Calculations on FeB-type hafnium monosilicide with MACE-MPA-0 (machine-learned potential) yield a unit cell volume of 136.2 Å³ and a number of formula units Z of 4.
Calculations on KCa<sub>6</sub>O<sub>8</sub> [P4/nmm, no. 129] with r²SCAN+U yield a unit cell volume of 422.7 Å³ and a number of atoms in the cell of 30.
Calculations on Cu<sub>4</sub>TiAgPt<sub>4</sub> [Pmmm, no. 47] with TM yield a unit-cell volume of 137.9 Å³ and a number of atoms in the cell of 10.
Calculations on CdZnSSe [P3m1] with GGA-PBE yield a unit cell volume of 98.89 Å³ and a number of atoms in the cell of 4.
Calculations on Ir<sub>2</sub>Pt<sub>2</sub>SiGe<sub>3</sub> [Pm, no. 6] with GGA-PBE yield a cell volume V of 127.6 Å³ and a number of formula units Z of 1.
With r²SCAN, we obtain for InScN<sub>2</sub> [P-3m1, no. 164] a conventional cell volume of 287.8 Å³ and a number of atoms in the cell of 24.
With r²SCAN, we obtain for ZnGa8 [I4/mmm] a unit cell volume (Z = 2) of 313.6 Å³.
With r²SCAN, we obtain for KCO [I4/mmm] a volume of the unit cell (12 atoms) of 194.2 Å³.
With Stillinger-Weber (force field), we obtain for Cd<sub>3</sub>HgSTe<sub>3</sub> [Amm2, no. 38] a unit-cell volume of 503.5 Å³ and a number of formula units Z of 2.
Calculations on CsCaSbBr6 [P312] with r²SCAN yield a unit cell volume of 383.7 Å³, a number of formula units Z of 1 and a volume per atom of 42.64 Å³.
Calculations on Al<sub>3</sub>B<sub>5</sub>As<sub>8</sub> [Cm, no. 8] with PET-MAD-S 1.6 (machine-learned potential) yield a volume of the unit cell (32 atoms) of 555.6 Å³.
Calculations on SnKP [P6<sub>3</sub>mc, no. 186] with rev-vdW-DF2 yield a volume of the conventional unit cell (Z = 2) of 181.2 Å³.